{"formula": "Ti2NiIr2CuAl2", "sg": "P-4m2", "xc": "r2SCAN meta-GGA", "shear elastic modulus [GPa]": 76.5, "E [GPa]": 204, "Poisson's ratio (μ)": 0.33, "ρ [g cm⁻³]": 9.92, "B [GPa]": 202, "universal anisotropy index A^U": 1.9}
{"formula": "Ti", "sg": "P6/mmm", "case": "+1.5% uniaxial strain along [0001], other dimensions held", "xc": "DFT-LDA", "remark": "without LO-TO splitting", "highest phonon wavenumber at q = 0 (without LO–TO splitting) [cm-1]": 214}
{"formula": "Sr3Au2", "sg": "R-3", "xc": "r2SCAN meta-GGA", "remark": "without LO-TO splitting", "highest phonon wavenumber at q = 0 (without LO–TO splitting) [cm-1]": 132}
{"formula": "SnGe12Si3", "sg": "P3m1", "case": "-1.5% biaxial strain in the (0001) plane", "xc": "HSE06 hybrid DFT", "calculated minimum direct band gap [eV]": 0.349}
{"formula": "Rb2BeHfSe4", "sg": "Fddd", "xc": "r2SCAN+rVV10", "energy above the convex hull [meV/atom]": 64, "atomization energy per atom [eV atom⁻¹]": 4.23, "ρ [g cm⁻³]": 4.49, "formation energy with SOC [eV atom⁻¹]": -1.348}
{"formula": "TlAgOsCl6", "sg": "C2", "xc": "r2SCAN+rVV10", "energy above the convex hull [meV/atom]": 69, "atomization energy per atom [eV atom⁻¹]": 3.22, "ρ [g cm⁻³]": 4.90, "formation energy with SOC [eV atom⁻¹]": -0.761}
{"formula": "TiIr3", "sg": "P6_3/mmc", "case": "vanadium-for-titanium substitution, substitution level 1/6", "xc": "r2SCAN+SOC", "electronic DOS in a window of about ±0.4 eV centered on the Fermi energy [states/eV per atom]": 0.782}
{"formula": "TlPbPmBr6", "sg": "P-31c", "xc": "r2SCAN+rVV10", "effective mass of electrons [m0]": 2.60}
{"formula": "calcium bromide iodide", "sg": "P2_1/m", "xc": "r2SCAN+rVV10", "me* at 18° from a [m0]": 0.60, "electron effective mass me* along the b direction [m0]": 0.80, "effective mass of electrons at an angle of 18° to the normal of the ab plane [m0]": 1.2}
{"formula": "SiN0.471 glass (2.447 g/cm3)", "xc": "r2SCAN+rVV10", "remark": "a learned potential made the glass", "p [GPa]": -4.1}
{"formula": "MgVO2", "sg": "Fd-3m", "xc": "HSE06 hybrid DFT", "calculated VBM–CBM gap [eV]": 3.03}
{"formula": "Rb2TcOCl5", "sg": "I4mm", "xc": "r2SCAN+rVV10", "energy above the convex hull [meV/atom]": 72, "atomization energy per atom [eV atom⁻¹]": 3.66, "ρ [g cm⁻³]": 3.32}
{"formula": "Ca3GeN3", "sg": "R-3", "case": "T/K = 300", "xc": "r2SCAN meta-GGA", "phononic part of the thermal conductivity for heat flow along the crystallographic a axis [W/m-K]": 7.1, "κL along b [W/m-K]": 7.1, "lattice thermal conductivity along [001] [W/m-K]": 6.4}
{"formula": "LaPtIn4", "sg": "Cmcm", "xc": "r2SCAN meta-GGA", "EFG Vzz (La) [×10²¹ V/m²]": 9.23, "La-site field-gradient asymmetry parameter": 0.08, "magnitude of the La quadrupole coupling constant [MHz]": 46.0, "highest La NQR frequency [MHz]": 9.84}
{"formula": "V6SiC3", "sg": "P2_1/m", "xc": "r2SCAN+DMFT at 600 K with a fixed double counting", "relative DMFT spectral weight of the magnetic ions at the poorer gap edge (taken as 0 for no gap or a gap set by a wide band) [%]": 0.00}
{"formula": "TlZrF7", "sg": "P2_1/c", "xc": "GGA-PBEsol", "formation enthalpy [eV atom⁻¹]": -2.85}